Pt4Ni3Pd3Cu2 [I4/mmm] by EAM (force field) => conventional cell volume 320.4 Å³, number of atoms in the cell 24
tetragonal Cr3 Mo1 O12 [P4mm, #99] by DFT-r2SCAN => cell volume V (Z = 1) 220.5 Å³
hexagonal NiTe by DFT-PBEsol => volume of the unit cell (4 atoms) 70.78 Å³
Al3B2As5 [Imm2] by DFT-r2SCAN => conventional cell volume 379.0 Å³, number of atoms in the cell 20, volume per atom 18.95 Å³
hexagonal S1 Si3 Zr5 [P6_3/mcm, #193] by DFT-r2SCAN => volume of the unit cell 328.7 Å³, number of formula units Z 2
orthorhombic ordered In0.2Al0.8N [Imm2, #44] by DFT-r2SCAN => cell volume V 225.9 Å³, number of atoms in the cell 20
rhombohedral Mg2 Pb2 S5 Sn1 [R3m, #160] by PET-OMat-S (machine-learned potential) => cell volume V (hexagonal axes, Z = 3) 685.5 Å³, volume per atom 22.85 Å³
tetragonal As1 In2 Se1 [P4/mmm, #123] by DFT-r2SCAN => unit cell volume 94.92 Å³, number of formula units Z 1
monoclinic Pt1 S6 Se2 [C2/m, #12] by HSE06+D3 => unit cell volume (18 atoms) 379.0 Å³
tetragonal Co2 Ir1 Pt2 [P4/n, #85] by DFT-PBEsol => cell volume 262.1 Å³, number of formula units Z 4, volume per atom 13.10 Å³
monoclinic Cd1 Hg1 O3 Zn1 [C2/m, #12] by BEEF-vdW => unit cell volume (24 atoms) 341.8 Å³
rhombohedral Fe1 Li1 O3 [R-3, #148] by DFT-PBEsol => volume of the unit cell (hexagonal axes, 30 atoms) 275.5 Å³
hexagonal Co2 Fe1 Ni1 [P-6m2, #187] by PET-OMat-S (machine-learned potential) => unit cell volume (4 atoms) 43.12 Å³, volume per atom 10.78 Å³
hexagonal Cu3 Ga2 P4 [P-6m2, #187] by r2SCAN+rVV10 => unit cell volume (Z = 1) 152.3 Å³
BaPd2Ag4 [I4/mmm] by PET-OMAD-S (machine-learned potential) => unit cell volume (14 atoms) 269.6 Å³, volume per atom 19.26 Å³
triclinic Al2 Cu2 Te6 Zn1 [P1, #1] by DFT-PBEsol => unit-cell volume 304.7 Å³, number of atoms in the cell 11, volume per atom 27.70 Å³
CrCdTe2 [R3m] by BLYP => unit-cell volume (hexagonal axes) 428.4 Å³, number of formula units Z 3, volume per atom 35.70 Å³
chiolite Na5Al3F14 by optB88-vdW => unit cell volume 513.0 Å³, number of formula units Z 2
YAsO3 [R3m] by DFT-r2SCAN => volume of the conventional unit cell (hexagonal axes, Z = 3) 260.5 Å³
rhombohedral B4 In1 P5 [R3m, #160] by PET-OMat-S (machine-learned potential) => unit cell volume (hexagonal axes, Z = 3) 432.2 Å³
orthorhombic C1 Ge3 Pb1 Si3 [Pmm2, #25] by DFT-PBEsol => unit cell volume 161.6 Å³, number of formula units Z 1, volume per atom 20.21 Å³
monoclinic B3 K1 O9 Zn4 [P2/c, #13] by DFT (LDA) => conventional cell volume 411.4 Å³, number of atoms in the cell 34
Sc3Mg2AlB12 [P6/mmm] by DFT-r2SCAN => cell volume 172.1 Å³, number of formula units Z 1
orthorhombic P4 Sb2 Zn3 [I2_12_12_1, #24] by r2SCAN+rVV10 => volume of the unit cell (36 atoms) 757.4 Å³
tetragonal Ba1 Ga2 Zn2 [P4/nmm, #129] by SevenNet-l3i5 (machine-learned potential) => unit cell volume (10 atoms) 226.7 Å³
triclinic B1 Ba1 S3 [P1, #1] by r2SCAN+rVV10 => unit cell volume (10 atoms) 251.4 Å³, volume per atom 25.14 Å³
KNbO2 [P-6m2] by r2SCAN+rVV10 => volume of the unit cell 49.92 Å³, number of atoms in the cell 4, volume per atom 12.48 Å³
orthorhombic Ru1 W11 [Immm, #71] by GFN1-xTB (tight binding) => unit cell volume (Z = 2) 406.6 Å³
triclinic As2 Be2 Ge2 P1 Sb1 [P1, #1] by DFT-PBEsol => unit cell volume 323.9 Å³, number of formula units Z 2, volume per atom 20.24 Å³
tetragonal Nb1 Sb1 Ti1 [P4/nmm, #129] by optB88-vdW => volume of the unit cell (Z = 2) 114.9 Å³
BeAlBO4 [Pnma] by DFT-r2SCAN => cell volume (28 atoms) 206.4 Å³
trigonal Hf1 O8 W2 [P-3m1, #164] by DFT-PBE => volume of the conventional unit cell 198.6 Å³, number of atoms in the cell 11